DFT results

| Formula | Space group | System | Functional | Remark | Result |
|---|---|---|---|---|---|
| La3InC | Pm-3m | - | DFT-r2SCAN | - | field gradient Vzz (La) -31.8 ×10²¹ V/m²; field gradient's asymmetry (La) 0.00; quadrupole coupling size (La) 158 MHz; highest NQR line (La) 33.9 MHz; field gradient Vzz (In) 0.00 ×10²¹ V/m²; field gradient Vzz (C) 0.00 ×10²¹ V/m² |
| SrGa2S4 | Cccm | hole transport | HSE06+SOC | - | highest power factor over relaxation time (300 K) 18 ×10¹⁰ W/(m K² s); highest power factor over relaxation time (600 K) 36 ×10¹⁰ W/(m K² s); highest power factor over relaxation time (900 K) 50 ×10¹⁰ W/(m K² s) |
| PrZn3P3 | P6_3/mmc | - | DFT-r2SCAN | has imaginary modes; may be too low, without LO-TO splitting | highest phonon frequency 358 cm-1 |
| Ba2FeV2O9 | P2_1/m | - | r²SCAN+U | - | mean field temperature 90 K; Curie Weiss temperature 90 K; magnon bandwidth 22 meV |
| HgGa4Sb4Te | R3m | -2% uniaxial strain along [11-20] | DFT-r2SCAN | doubtful: differences from other cells or methods may come from unequal k-meshes, smearings or other settings | lowest optical phonon at the zone centre (negative if imaginary) 20.20 cm⁻¹ |
| Ca4MgAu | C2/c | - | DFT-r2SCAN | - | states at Fermi level with spin-orbit coupling 0.84 per eV per atom |
| CuAgHgSnTe4 | I-4 | +1.5% biaxial strain in the (001) plane | SevenNet-0 (machine-learned potential) | - | energy relative to the unstrained cell 2.129 meV/atom; mean in-plane stress, positive in tension 0.696 GPa |
| Sc2Ni5As3 | Cmc2_1 | - | DFT-r2SCAN | - | states at the Fermi level 0.57 per eV per atom |
| Ga4C2SSe | I-4 | - | DFT (LDA) | - | computed smallest direct gap 1.302 eV |
| CrSnTe3 | R-3 | - | r²SCAN+rVV10 | - | volume 29.4 Å³/atom |
| CuGe2As3 | Cc | - | DFT-r2SCAN | - | bulk modulus 72 GPa |
| Tl2SiS3 | P-1 | Si-on-S antisite defect, Wyckoff 2i, x = 0.48, y = 0.75, z = 1.0, growth conditions giving the defect its lowest formation energy | r²SCAN+rVV10 with HSE06 band edges | - | formation energy with Fermi level at valence band top (charge +2) 0.89 eV; formation energy with Fermi level at valence band top (charge +1) 1.74 eV; formation energy with Fermi level at valence band top (charge 0) 2.32 eV; formation energy with Fermi level at valence band top (charge -1) 3.75 eV; formation energy with Fermi level at valence band top (charge -2) 5.51 eV |
| CdSn(As1−xPx)2 (x = 0.9) | I-42d | randomly mixed alloy | DFT-HSE06 | - | computed band gap 1.14 eV |
| In2AsP(001) covered by scandium monosilicide | - | - | r²SCAN with HSE06 band edges | this method failed a lab check: a barrier's change between two contacts on one III–V crystal; this method failed a lab check: a barrier's change between two nitrides or other such compounds on Si or Ge | electron barrier -0.16 eV; hole barrier 0.91 eV |
| InAl3PSb3 | Pmm2 | - | DFT-PBEsol | - | transverse speed of sound in a polycrystal 2.550 km/s; elastic Debye temperature 278.8 K; hole mass (harmonic mean over directions) 0.154 m_e |
| CsRb2MnBr5 | I4/mcm | - | r²SCAN+U+rVV10 shifted to the HSE06 gap | - | refractive index at long wavelengths 1.72; electronic permittivity 2.95; refractive index at 589 nm 1.75; birefringence at long wavelengths 0.012; birefringence at 589 nm 0.013; Abbe number 35 |
| Ni2GaAl2 | P-3m1 | - | DFT-r2SCAN | - | formation energy -0.56 eV/atom |
| La4Sb2Te | I-42d | - | r²SCAN+rVV10 | - | interband ε2 (3 eV) 7.8; interband ε2 (5 eV) 8.2 |
| Ba3Mg7Ag4 | C2/m | - | DFT-r2SCAN | - | states at the Fermi level per eV per atom of its element (Ba 5d) 1.21; states at the Fermi level per eV per atom of its element (Ag 4d) 0.029 |
| V5P3N | P6_3/mcm | - | DFT-r2SCAN | - | density 5.84 g/cm³; energy above competing phases 97 meV/atom; cohesive energy 5.19 eV/atom; states at Fermi level 0.59 per eV per atom |
| WRu3Al2 | - | (110)-oriented film, ~8 Å thick ({110} of the parent cubic lattice), outermost Al replaced by Ni | HISS | - | density of states within about 0.2 eV of the Fermi level 0.460 states/eV per atom |
| Yb4Mg4Fe3H22 | P-43m | - | DFT-r2SCAN | - | permittivity at 633 nm (ε1) 5.0; permittivity at 633 nm (ε2) 2.0 |
| ScCrTeO6 | P-31c | - | r²SCAN+U and HSE06 | - | highest polar longitudinal frequency 767 cm-1 |
| BaRhCoSb2 | I-4m2 | - | WC | - | formation energy -0.45 eV/atom |